DFT results

Within evGW0 from r²SCAN, Sr4SnN4 (P-1) is found to have a lowest direct quasiparticle bandgap at the evGW₀ level of 1.93 eV.
Within r²SCAN, calcite-type aluminum orthoborate (300 K) is found to have an ω at 50% κph accumulation (100 nm grains) of 250 cm⁻¹ and an ω at 90% κph accumulation (100 nm grains) of 401 cm⁻¹.
BaYCuS3 (P21/m) was studied in r²SCAN, where its formation energy per atom equals -2.0 eV atom⁻¹.
Within r²SCAN, ZnGaON (Pmc21, no. 26) is found to have a na of 2.200, a refractive index for polarisation parallel to the b-axis of 2.217 and a nc of 2.244.
NaBa2Fe2N3 (C2/c) was studied in r²SCAN, where its principal component of the electric field gradient at the sodium site equals -3.97 ×10²¹ V/m², its η of the EFG at Na equals 0.10, its unsigned quadrupole coupling constant (QCC) of Na equals 9.99 MHz, its highest NQR transition frequency for Na equals 5.01 MHz, its principal component of the electric field gradient at the barium site equals -13.2 ×10²¹ V/m² and its η of the EFG at Ba equals 0.38.
Within r²SCAN + SOC, electrons in KAlF4 (potassium tetrafluoroaluminate) (P4/mmm, no. 123) is found to have a thermopower S with 1e+18 carriers/cm³ at 600 K of -507 μV K⁻¹, a thermopower S with 1e+19 carriers/cm³ at 600 K of -311 μV K⁻¹ and a thermopower S with 1e+20 carriers/cm³ at 600 K of -134 μV K⁻¹.
Al5P3As2 (I-4m2, no. 119) was studied in PET-OMat-S (machine-learned potential), where its frequency of the lowest Γ-point optical mode (negative values denote imaginary frequencies) equals 76.98 cm⁻¹, its average lattice thermal conductivity at 300 K equals 40.48 W/m·K, its κL perpendicular to c at 300 K equals 48.45 W/m·K and its average lattice thermal conductivity of the isotopically pure crystal at 300 K equals 40.48 W/m·K.
Within r²SCAN+rVV10, the (010) surface of YIn11N12 (Pmc21) is found to have a surface formation energy of 1.6 J/m².